Calculations on Ag₂TeS₃ (space group No. 9) with DFT-r2SCAN yield a volume of the conventional unit cell of 568.1 Å³ and a number of atoms in the cell of 24.

With DFT-PBEsol, we obtain for Zr2Nb4Mn12Ga9C9 (space group C2/m) a conventional cell volume of 822.2 Å³ and a number of formula units Z of 2.

Calculations on CoAg₃ (space group No. 166) with MACE-MPA-0 (machine-learned potential) yield a volume of the unit cell (hexagonal axes, Z = 3) of 196.6 Å³.

Calculations on WRu₂Ni (space group No. 139) with DFT-HSE06 yield a cell volume (8 atoms) of 105.9 Å³.

Calculations on Mn₆N (space group No. 162) with DFT (LDA) yield a conventional cell volume of 66.55 Å³, a number of atoms in the cell of 7 and a volume per atom of 9.507 Å³.

With DFT-PBEsol, we obtain for Ag₄Cd₂SnPbTe₈ (space group No. 38) a unit cell volume of 1063 Å³, a number of atoms in the cell of 32 and a volume per atom of 33.22 Å³.

Calculations on Zn₄SeTe₃ (space group No. 115) with DFT-r2SCAN yield a unit cell volume of 216.1 Å³ and a number of formula units Z of 1.

Calculations on CoNi₃Si₄ (space group No. 26) with GFN1-xTB (tight binding) (remark: doubtful: it relaxed to a cell whose proportions differ from the given one's by over 8%) yield a unit-cell volume of 214.4 Å³, a number of formula units Z of 2 and a volume per atom of 13.40 Å³.